Simulation summary

Crystal & Space group & System & Method & Remark & Result \\
\hline
BiInO$_{2}$ & P6$_{3}$/mmc, no. 194 & - & r2SCAN meta-GGA & - & plasma frequency 6.46 eV; √⟨v_F²⟩ 14.3 ×10⁵ m/s; ρλ 17.2 ×10⁻¹⁶ Ω m²; smallest intraband plasma frequency 2.74 eV; plasma frequency along the direction where it is highest 7.67 eV; product of bulk resistivity and mean free path (ρ$_{0λ}$) along the optimal axis 12.5 ×10⁻¹⁶ Ω m² \\
LaYSc$_{2}$Au$_{4}$Al$_{4}$ & C2/m, no. 12 & on the lattice of LaYSc2Au4Ga4 & r2SCAN meta-GGA & - & min. optical phonon freq. at Γ (imag. as negative) 62.46 cm^-1 \\
BaZnOTe & P6$_{3}$mc, no. 186 & at 300 K & r²SCAN+rVV10 & - & 3rd-order/2nd-order force ratio in percent for thermal displacements with classical statistics 23; four-phonon share of heat-carrying phonon scattering in per cent 9; percentage of lattice thermal conductivity from wave-like tunnelling 1 \\
Y4AsP2Se & P2/m & - & r2SCAN meta-GGA & - & computed energy gap 0.00 eV \\
CsLiSbCl$_{6}$ & P312, no. 149 & - & r²SCAN+rVV10 & - & convex hull distance ΔE$_{hull}$ 94 meV per atom; atomisation energy per atom 2.98 eV/atom; density ρ 2.73 g/cm3; energy of formation including the spin-orbit interaction -1.521 eV/atom \\
HoMn$_{2}$ & P6$_{3}$/mmc, no. 194 & - & r2SCAN meta-GGA & - & mean Bader charge on holmium atoms 1.26 e; mean Bader charge on manganese atoms -0.63 e \\
RbAuCl4 & C2/c & at 300 K & r²SCAN+rVV10 & - & median free path of the heat carriers 4.7 nm; median group velocity of heat-carrying phonons 1.2 km s⁻¹; median lifetime of heat-carrying phonons 3.5 ps \\
amorphous Ti65Pb19Nb16 oxide & - & - & r²SCAN+rVV10 & a learned potential made the glass & electronic contribution to the dielectric constant 5.37; static relative permittivity 33.3 \\
Sr$_{2}$AuZn$_{3}$ & Fmmm, no. 69 & - & r2SCAN meta-GGA & - & plasma frequency 4.97 eV; √⟨v_F²⟩ 6.38 ×10⁵ m/s; ρλ 14.1 ×10⁻¹⁶ Ω m²; smallest intraband plasma frequency 4.19 eV; plasma frequency along the direction where it is highest 5.35 eV; product of bulk resistivity and mean free path (ρ$_{0λ}$) along the optimal axis 12.6 ×10⁻¹⁶ Ω m² \\
Mn$_{2}$Al(110) surface & I4/mmm, no. 139 & 9.7 Å film & DFT (PBEsol) & - & γ$_{surf}$ 2.58 J m⁻² \\
FeSnWO$_{6}$ & C2/c, no. 15 & - & HSE06 hybrid DFT & - & maximum magnitude of the atomic-sphere moment μ(Fe) 3.52 Bohr magnetons \\
Na$_{2}$BeB$_{2}$O$_{5}$ & C2/c, no. 15 & B antisite on the Be site & r²SCAN with HSE06 band edges & - & (0/+1) defect level above the top of the valence band 5.18 eV; (0/+1) defect level below the bottom of the conduction band 1.58 eV \\